{"compound": "tetragonal Sr3CaMn2O8 (strontium calcium manganese oxide)", "space_group": "P4mm", "method": "r²SCAN+U", "volume of the unit cell [Å³]": 174.9, "number of formula units Z": 1}
{"compound": "V5CuCo4", "space_group": "P4/mmm", "method": "DFT-PBEsol", "volume of the unit cell (Z = 1) [Å³]": 114.5, "volume per atom [Å³]": 11.45}
{"compound": "monoclinic MgBe2SeS2", "space_group": "Cc", "method": "DFT (r2SCAN)", "volume of the unit cell (Z = 4) [Å³]": 428.9}
{"compound": "NaCuFe2Se3S", "space_group": "Cm", "method": "DFT (r2SCAN)", "volume of the unit cell [Å³]": 382.7, "number of atoms in the cell": 16}
{"compound": "tetragonal Y2SiSe", "space_group": "P4/mmm", "method": "PET-OMat-S (machine-learned potential)", "volume of the unit cell [Å³]": 97.69, "number of atoms in the cell": 4}
{"compound": "stannite Cu2ZnSiS4", "space_group": "I-42m", "method": "DFT (r2SCAN)", "volume of the unit cell [Å³]": 286.2, "number of atoms in the cell": 16}
{"compound": "tetragonal thallium gallium ditelluride (TlGaTe2)", "space_group": "I4/mcm", "method": "DFT (r2SCAN)", "volume of the unit cell [Å³]": 508.2, "number of atoms in the cell": 16}
{"compound": "hexagonal calcium iridate (CaIrO3)", "space_group": "P6322", "method": "r²SCAN+SOC", "volume of the unit cell (Z = 2) [Å³]": 135.6}
{"compound": "tetragonal intermetallic PdAg3", "space_group": "I4/mmm", "method": "DFT (r2SCAN)", "volume of the unit cell (Z = 2) [Å³]": 132.7, "volume per atom [Å³]": 16.59}
{"compound": "trigonal ordered VS1.5Te0.5", "space_group": "P3m1", "method": "rVV10", "volume of the unit cell (6 atoms) [Å³]": 121.5}
{"compound": "monoclinic Mn16Rh15HgSi16 (manganese rhodium mercury silicide)", "space_group": "Cm", "method": "DFT (r2SCAN)", "volume of the unit cell [Å³]": 1353, "number of formula units Z": 2}
{"compound": "rhombohedral CaVO2 (calcium vanadium oxide)", "space_group": "R-3m", "method": "HSEsol", "remark": "not the ground state", "volume of the unit cell (hexagonal axes, Z = 3) [Å³]": 135.8}
{"compound": "tetragonal intermetallic Cd3Zn2Sn", "space_group": "P4/mmm", "method": "DFT (r2SCAN)", "volume of the unit cell [Å³]": 122.3, "number of atoms in the cell": 6, "volume per atom [Å³]": 20.39}
{"compound": "SnGeSi4", "space_group": "P3m1", "method": "DFT (LDA)", "volume of the unit cell (6 atoms) [Å³]": 134.5, "volume per atom [Å³]": 22.42}
{"compound": "Sr2Pd", "space_group": "Fm-3m", "method": "DFT (r2SCAN)", "volume of the unit cell [Å³]": 414.4, "number of atoms in the cell": 12, "volume per atom [Å³]": 34.53}
{"compound": "monoclinic RbBePaSe4 (rubidium beryllium protactinium selenide)", "space_group": "P21/m", "method": "r²SCAN+rVV10", "volume of the unit cell [Å³]": 369.2, "number of atoms in the cell": 14}
{"compound": "tetragonal U2N2Te", "space_group": "I4/mmm", "method": "SevenNet-l3i5 (machine-learned potential)", "volume of the unit cell [Å³]": 189.5, "number of atoms in the cell": 10, "volume per atom [Å³]": 18.95}
{"compound": "cubic Ba4Rh6O19 (barium rhodium oxide)", "space_group": "I23", "method": "DFT (r2SCAN)", "volume of the unit cell [Å³]": 819.0, "number of formula units Z": 2, "volume per atom [Å³]": 14.12}
{"compound": "orthorhombic LiCaP (lithium calcium phosphide)", "space_group": "Pnma", "method": "r²SCAN+U", "volume of the unit cell (Z = 4) [Å³]": 228.0}
{"compound": "hexagonal RbVCl3 (rubidium vanadium chloride)", "space_group": "P63/mmc", "method": "DFT-PBEsol", "remark": "doubtful: the run may have ended in a false, metastable or unconverged electronic or spin state", "volume of the unit cell [Å³]": 235.6, "number of atoms in the cell": 10}
{"compound": "trigonal titanium(II) bromide (TiBr2)", "space_group": "P-3m1", "method": "BLYP", "remark": "it relaxed far from the starting structure", "volume of the unit cell [Å³]": 163.8, "number of atoms in the cell": 3}
{"compound": "rhombohedral MnBi2Te4 (manganese bismuth telluride)", "space_group": "R-3m", "method": "rev-vdW-DF2", "volume of the unit cell (hexagonal axes, 21 atoms) [Å³]": 663.6, "volume per atom [Å³]": 31.60}
{"compound": "diamond cubic elemental tin", "method": "DFT-PBE", "volume of the unit cell [Å³]": 299.0, "number of atoms in the cell": 8}
{"compound": "trigonal TlCoMn3O8 (thallium cobalt manganese oxide)", "space_group": "P-3m1", "method": "r²SCAN+rVV10", "volume of the unit cell [Å³]": 181.3, "number of formula units Z": 1}